DFT results

LuBiS3 (Pnma) was studied in r²SCANh, where its V/N equals 24.2 Å³ per atom.